Computed values

In5P3AsSb [Cm, no. 8]
functional: GGA-PBEsol
cell volume V: 551.7 Å³
number of formula units Z: 2

YMg4Au5 intermetallic [P4/mmm, no. 123]
functional: r²SCAN
cell volume V: 186.0 Å³
number of formula units Z: 1

Ag2GaAl6 intermetallic [C2/m, no. 12]
functional: GGA-PBEsol
cell volume V: 297.0 Å³
number of atoms in the cell: 18
volume per atom: 16.50 Å³

MgZr intermetallic [P4/nmm, no. 129]
functional: GGA-PBEsol
cell volume V (4 atoms): 88.88 Å³